Calculated properties

We ran r2SCAN+U on CdCu3O4 (Pm-3n) and found that its energy lowering from the trial's own spin structure to the most stable one found, whether collinear or non-collinear is 0.0 meV per magnetic atom, its stabilisation energy of non-collinear magnetic order at fixed crystal structure is 0.0 meV per magnetic atom, its energy gain of noncollinear order over the lowest collinear state is 0.0 meV per magnetic atom, its energy gain of noncoplanar order over the lowest coplanar or collinear state is 0.0 meV per magnetic atom, its stabilization energy of the lowest collinear or noncollinear state relative to the ferromagnet is 70 meV per magnetic atom and its μ₀M (noncollinearity allowed) is 0.00 T.